First-principles data

Al1 Co7 Ru1 Ta3 (P3m1) | DFT-HSE06 | unit cell volume (12 atoms) 162.2 Å³
rhenium triboride (P6̄m2) | DFT-r2SCAN | unit cell volume 33.60 Å³ | number of atoms in the cell 4 | volume per atom 8.400 Å³
ZrRu3C (Pm-3m) | DFT-r2SCAN | unit cell volume (5 atoms) 67.55 Å³ | volume per atom 13.51 Å³
purple plague (AuAl₂) (Fm3̄m) | DFT-PBEsol | unit cell volume 217.3 Å³ | number of atoms in the cell 12 | volume per atom 18.10 Å³